CoSi (#62) by HSE06 → calculated bandgap energy 0.00 eV
Cu2HfSe3 (C2/m) by HSE06 → calculated bandgap energy 1.20 eV
ZrTi5Ga2C2 (#38) by r2SCAN+D3(BJ)-ATM → calculated bandgap energy 0.00 eV
In2SnBi2 (#2) by r2SCAN+rVV10 → calculated bandgap energy 0.00 eV
W3Al2 (#127) by r2SCAN → calculated bandgap energy 0.00 eV
ScTaMoIr (F-43m), on the lattice of TiTaMoIr by LDA → calculated bandgap energy 0.00 eV
In2CuGa3O6 (#12) by HSE12s → calculated bandgap energy 0.00 eV
Rb3BaMn2F9 (#164) by HSE06 → calculated bandgap energy 4.72 eV
TiNb3O6 (#148) by r2SCAN+U → calculated bandgap energy 0.76 eV
Ga2SbSe4 (#87), in the unit cell of Ga2SbS4 by r2SCAN → calculated bandgap energy 0.00 eV
CaGa2SnAs4 (#121) by HSE06 → calculated bandgap energy 0.91 eV
Ag7AuAl2Sb (#8) by rMS-RPBEl → calculated bandgap energy 0.00 eV
KBe2PH2 (#63) by HSE06 → calculated bandgap energy 3.34 eV
C5H6AuCl2N11 (P-1) by r2SCAN+rVV10 → calculated bandgap energy 2.14 eV
ZnNi2TeO6 (#58) by r2SCAN+U → calculated bandgap energy 2.14 eV
2H-AlN, strained +2.25% in shear between [0001] and [1-100] by HSE06 → calculated bandgap energy 5.62 eV [experimental value: unstrained AlN (wurtzite, P63mc): band gap = 6.2 eV (300 K, direct)]
TlNdSe2 (#166) by r2SCAN+rVV10 (remark: 4f levels left out) → calculated bandgap energy 1.34 eV
zinc-blende CdSe by DD-r2SCANH with spin-orbit coupling → calculated bandgap energy 1.75 eV [experimental value: band gap = 1.7 eV (sphalerite, 300 K, direct)]
PdO2 (#205) by HSE06 → calculated bandgap energy 0.61 eV
Ag2Sn (Cmcm), on the lattice of Ag2Al by PBEsol → calculated bandgap energy 0.00 eV
BaSrAg2P2 (#164) by r2SCAN+rVV10 → calculated bandgap energy 0.37 eV
MgNSe3 (#148) by HSE06+D3(BJ) → calculated bandgap energy 0.00 eV
NaSe (#64) by HSE06 → calculated bandgap energy 1.84 eV
Ca2Y3Te6 (#12) by r2SCAN+rVV10 → calculated bandgap energy 0.00 eV
Li2TeIBr5 (#8), [100] axis strained uniaxially by -1% by HSE06+D3 → calculated bandgap energy 2.81 eV
RuPtNiAl3 (#99) by HSE06 → calculated bandgap energy 0.00 eV
Ca3PtGe3 (#12) by r2SCAN → calculated bandgap energy 0.00 eV
double perovskite Sr2AlTaO6 (#225) by mTASK → calculated bandgap energy 4.92 eV
Ac2ZnMnO6 (#12) by HSE06 → calculated bandgap energy 3.15 eV
LaAg3Si2 (#65), in the unit cell of LaAg3Al2 by HSE06 → calculated bandgap energy 0.00 eV
NbW3SSe7 (#156) by HSE12s → calculated bandgap energy 0.00 eV
ZrNF (#14) by r2SCAN → calculated bandgap energy 2.57 eV